Computed values

crystal, space group, case, measured, theory, remark, result
PbEuO2H2Br2, Cm, -, -, r2SCAN shifted to the HSE06 gap, -, static refractive index n(0) 2.04; high-frequency dielectric constant 4.17; refractive index at 589 nm 1.89; Δn (long-wavelength limit) 0.143; refractive-index anisotropy at 589 nm 0.190; direct absorption edge (α = 1 μm⁻¹) 1.79 eV
AlCoMn2, F-43m, +1.5% (110) biaxial strain, "unstrained AlCoMn2 (inverse Heusler, F-43m): saturation moment per atom 0.487 μB (arc-melted)", SCAN, -, net magnetic moment μ 2.00 μB/atom
monoclinic ZrO2, -, Ga-Ge pair (Ga_Zr–Ge_Zr), -, PBE0, the host may rearrange around Ga_Zr–Ge_Zr(+1); the host may rearrange around Ga_Zr–Ge_Zr(+2); a level of Ga_Zr–Ge_Zr may be missing, E(2+/+) - E_VBM 0.76 eV
AlRh, Pnma, -, -, r2SCAN meta-GGA, -, root mean square Fermi velocity 6.50 10⁵ m/s; unscreened plasma frequency along a 4.75 eV; Drude plasma frequency for E ∥ b 5.90 eV; c-axis plasma energy ħω_p 4.98 eV
CeLaBr6, P-6, -, -, HSE06 hybrid DFT, -, calculated energy gap 4.32 eV
SrHg4F12, Im-3, -, -, r2SCAN meta-GGA, -, Hg–F nearest-neighbor distance 2.21 Å; Sr–F nearest-neighbor distance 2.72 Å
AlPtFeHf, F-43m, "neutral Hf monovacancy (V_Hf), 32-atom host supercell, chemical potentials taken from the elemental phases", -, SevenNet-0 (machine-learned potential), -, formation energy 3.15 eV
Sn15HfO32, Fmmm, -, -, B3LYP, -, ΔHf -1.79 eV/atom
In2NiLa, Cmcm, -, -, r2SCAN meta-GGA, -, C44 30.4 GPa; C55 63.5 GPa; C66 22.4 GPa
Al6CuSi2, P-62m, -, -, r2SCAN meta-GGA, -, Vzz(Cu) -1.16 ×10²¹ V/m²; asymmetry parameter η of the Cu EFG tensor 0.00; magnitude of e²qQ/h at the Cu site 6.19 MHz; Cu NQR frequency ν_NQR (highest line) 3.10 MHz; Vzz(Si) 0.77 ×10²¹ V/m²; asymmetry parameter η of the Si EFG tensor 0.00
CaAl2S4, Pnma, -, -, r2SCAN meta-GGA, -, energy above hull (E_hull) 29 meV/atom; cohesion energy 4.62 eV/atom; crystal density 2.45 g/cm³
PbFCl-type SrClF, -, for T = 600 K, -, r2SCAN meta-GGA, -, median free path of the heat carriers 4.0 nm; median group speed of heat-conducting phonon modes 2.3 km s⁻¹; median relaxation time τ of the heat carriers 1.8 ps
MgSc4B4ON2, P-3m1, -, -, r2SCAN meta-GGA, -, volume per atom 10.6 Å3/atom
MnZn3S4, P3m1, -, -, r2SCAN+rVV10, -, net magnetic moment μ 0.00 μB/atom
C15 Al2Y(110) slab, -, terminated by half a plane of Al over YAl, -, r2SCAN meta-GGA, -, Δz of surface Al (positive away from the slab center) -0.19 Å
Pb2BiAuTe2S3, Pmmn, -, -, r2SCAN+rVV10, -, C11 121 GPa; C12 54.2 GPa; C13 18.0 GPa; C22 91.7 GPa; C23 15.2 GPa; C33 70.9 GPa
Ru2MnTa, P4/mmm, -, -, r2SCAN meta-GGA, -, magnitude of the Mn spin magnetic moment with spin-orbit coupling 3.70 μ_B; magnitude of the Ru spin magnetic moment with spin-orbit coupling 0.18 μ_B; total spin moment M_spin with spin–orbit coupling (SOC) 4.00 μB per formula unit
InAs3O9, Cc, -, -, r2SCAN meta-GGA, -, ΔHf -1.37 eV/atom
GeP, I4mm, same cell size and shape as SnP, -, SCAN, -, "near-Fermi-level density of states (DOS, window half-width ≈ 0.2 eV) 0.300 states/eV per atom; average Fermi velocity 11.32 10⁵ m/s"
K2AuTlO, P21/m, -, -, HSE06 hybrid DFT, -, calculated lowest direct bandgap 1.01 eV; calculated band gap including spin-orbit coupling 0.32 eV; calculated min. direct gap (incl. SOC) 0.97 eV
Ta3ZnB8, P6/mmm, same cell size and shape as MgTa3B8, -, HISS+SOC, -, calculated energy gap 0.00 eV
Sn2BiTe4, Fdd2, -, -, r2SCAN+rVV10, "metallic, and in good metals electrons carry most of the heat", K/G 2.49; speed of sound (longitudinal) 2.97 km s⁻¹; shear wave velocity 1.52 km s⁻¹; Debye-averaged speed of sound 1.70 km s⁻¹; Debye temperature θD 156 K; minimum lattice thermal conductivity κ_min 0.32 W/(m·K)
Ca2SrS3, P-3m1, -, -, r2SCAN meta-GGA, -, Vzz(Sr) -1.49 ×10²¹ V/m²; asymmetry parameter η of the Sr EFG tensor 0.00; magnitude of e²qQ/h at the Sr site 11.0 MHz; Sr NQR frequency ν_NQR (highest line) 1.83 MHz; Vzz(Ca) 0.26 ×10²¹ V/m²; asymmetry parameter η of the Ca EFG tensor 0.00
Pnma Sb2S3(101) on I-42d CuGaS2(110), -, -, -, r2SCAN+rVV10, -, work of interfacial separation 0.291 J m-2; minimum interfacial distance 2.33 Å; dipole-induced potential shift at the interface -0.550 eV